Simulation summary

- hexagonal IrLi in P6$_3$/mmc, face: (0 0 1): r²SCAN+rVV10 area fraction of {0001} facets in the Wulff shape 12 %